Computed values

When BaGe4O9 (space group P321, no. 150) is calculated with r²SCAN with the gap of HSE06, with independent particles, the maximum principal long-wavelength index of refraction is 1.76 and the E0 (Wemple-DiDomenico model) is 11.5 eV.